Calculated properties

r2SCAN predicts that SrMg3Ni intermetallic in Pm-3m, #221 has an atomic volume of 25 Å³ per atom. HSEsol predicts that SrAl2S4 in Cccm has an atomic volume of 23 Å³ per atom.